Simulation summary

| crystal | symmetry | method | remark | total spin moment [μB/formula unit] |
|---|---|---|---|---|
| CoNi12Au3 | #123 | HSE06 | doubtful: the cell isn't fully relaxed; another spin order may be lower | 13.08 |
| NaNb2CO2 | P63/mmc | r²SCAN | - | 0.00 |
| Nb4Co3Ni5 | #38 | PBEsol | another spin order may be lower | 1.10 |
| NaSi2(AsO4)3 | #148 | r2SCAN+rVV10 | - | 0.00 |
| TaNiCo4 | #216 | HSE06 | doubtful: the run may have ended in a false, metastable or unconverged electronic or spin state; another spin order may be lower | 6.88 |
| Cs2HgPdF6 | #123 | r²SCAN | - | 0.00 |
| Ga2O3 | #166 | r2SCAN+rVV10 | - | 0.00 |
| ScSb3F12 | Cm | r2SCAN+D3 | - | 0.00 |
| Gd2LuH3S3 | #187 | r²SCAN | - | 0.00 |
| Gd2O3 | #62 | r²SCAN | - | 0.00 |
| La3AlO6 | #36 | r²SCAN | - | 0.00 |
| ScHf3N5 | #8 | r²SCAN | - | 0.00 |
| ZrSnO3 | Pnma | r2SCAN+rVV10 | - | 0.00 |
| UB4 | P4/mbm | revPBE+D3 | - | 0.00 |
| Sr6GaRu2O12 | C2/m | r²SCAN | - | 5.00 |
| PtSnO4 | #65 | r²SCAN | - | 0.00 |
| Co2IrZn | #123 | PBEsol | another spin order may be lower | 3.69 |
| AgMo2(PO4)3 | C2/c | r2SCAN+rVV10 | - | 0.00 |
| HfPtMn | #107 | TM | - | 0.00 |
| ZnC2N3 | #2 | optB86b-vdW | - | 0.00 |
| CaC2-type LaC2 | - | r²SCAN | - | 0.00 |
| FeTiAsO6 | P-31c | r2SCAN+U | - | 0.00 |
| CaLaNiH5 | I4mm | r²SCAN | - | 0.00 |
| CoPt | #166 | r²SCAN | - | 2.2 |